DFT results

We ran DFT-r2SCAN on Os$_2$PrSi$_2$ (#139) and found that its intrinsic resistivity at 300 K is 16.0 μΩ-cm.
We ran DFT-PBEsol on Al$_3$Cu$_2$Mg (#123) and found that its intrinsic resistivity at 300 K is 6.8 μΩ-cm.